Calculated properties

Crystal & Symmetry & Case & Theory & Electron effective mass [m_0] \\
\hline
Na4CdAs2 & R-3m, No. 166 & +2.4% equibiaxial strain in (0001) & GLLB-SC & 0.21 \\
Cu2CdSiSeSTe2 & P1, No. 1 & - & r²SCAN & 0.13 \\